First-principles data

Q: What does PBEsol give for CuAg in Pmmn?
A: The lowest optical phonon at the zone centre (negative if imaginary) is 76.03 cm⁻¹, the mean linear thermal expansion coefficient at 300 K is 17.18 10⁻⁶/K, the mean Grüneisen parameter at 300 K is 2.459, the heat capacity at constant pressure at 300 K is 50.28 J/(mol K) and the entropy at 298.15 K is 76.78 J/(mol K).

Q: What does r2SCAN give for Y₄Pd₂O in P2₁/m, No. 11?
A: The energy above hull is 55 meV/atom, the cohesive energy is 5.33 eV/atom, the states at Fermi level is 0.76 per eV per atom, the unenhanced Sommerfeld coefficient is 12.60 mJ/(mol K²) and the density is 5.87 g/cm³.

Q: What does r²SCAN+U give for Ba₂La₂NiTe₂O₁₂ in R3̄, No. 148?
A: The vibrational entropy (50 K) is 36 J/(mol K), the vibrational entropy (100 K) is 124 J/(mol K), the vibrational entropy (200 K) is 291 J/(mol K), the vibrational entropy (298 K) is 428 J/(mol K), the vibrational entropy (600 K) is 718 J/(mol K) and the vibrational entropy (1000 K) is 950 J/(mol K).

Q: What does r2SCAN give for ZnAu₂O₄ in I4₁/amd, No. 141?
A: The vibrational entropy (50 K) is 20.3 J/(mol K), the vibrational entropy (100 K) is 56.0 J/(mol K), the vibrational entropy (200 K) is 117.6 J/(mol K), the vibrational entropy (298 K) is 167.3 J/(mol K), the vibrational entropy (600 K) is 272.3 J/(mol K) and the vibrational entropy (1000 K) is 357.7 J/(mol K).

Q: What does PBEsol+DMFT give for a (112̄0) slab of Hf₃TiP₄ (~7 Å thick, outermost P replaced by As)?
A: The electronic heat capacity coefficient γ is 12.520 mJ/(mol K²).

Task: estimate the r2SCAN result for CuBSeS in I2₁2₁2₁, No. 24.
Answer: isochoric heat capacity (50 K) 17.2 J/(mol K), isochoric heat capacity (100 K) 41.2 J/(mol K), isochoric heat capacity (200 K) 68.4 J/(mol K), isochoric heat capacity (298 K) 81.6 J/(mol K), isochoric heat capacity (600 K) 94.4 J/(mol K) and isochoric heat capacity (1000 K) 97.6 J/(mol K)

Task: estimate the r2SCAN result for La₂MnIr₄Si₃ in P4̄m2, No. 115.
Answer: energy above hull 0.0 meV/atom, cohesive energy 6.37 eV/atom, states at Fermi level 0.53 per eV per atom, unenhanced Sommerfeld coefficient 12.5 mJ/(mol K²), density 11.06 g/cm³ and formation energy with spin-orbit coupling -1.006 eV/atom

Q: What does r2SCAN give for Sc2Pd2Ge in C2/c?
A: The energy above hull is 40 meV/atom, the cohesive energy is 4.93 eV/atom, the states at Fermi level is 0.42 per eV per atom, the unenhanced Sommerfeld coefficient is 4.95 mJ/(mol K²) and the density is 7.07 g/cm³.

Task: estimate the r²SCAN+rVV10 result for BaIrAuBi₂ in P2₁/m, No. 11.
Answer: energy above hull 109 meV/atom, cohesive energy 4.21 eV/atom, states at Fermi level 0.47 per eV per atom, unenhanced Sommerfeld coefficient 5.50 mJ/(mol K²), density 11.87 g/cm³ and formation energy with spin-orbit coupling -0.405 eV/atom

Task: estimate the PBEsol+DMFT result for BaFeP in P4/nmm, No. 129.
Answer: electronic heat capacity coefficient γ 7.059 mJ/(mol K²)

Task: estimate the r2SCAN result for Ca₂Ir₄GeAs₃ in P4̄m2, No. 115.
Answer: energy above hull 62 meV/atom, cohesive energy 5.18 eV/atom, states at Fermi level 0.31 per eV per atom, unenhanced Sommerfeld coefficient 7.2 mJ/(mol K²), density 10.65 g/cm³ and formation energy with spin-orbit coupling -0.655 eV/atom

Q: What does PBEsol+DMFT give for Ru₂RhNi₂Ga₅ in R3̄m, No. 166?
A: The electronic heat capacity coefficient γ is 10.13 mJ/(mol K²).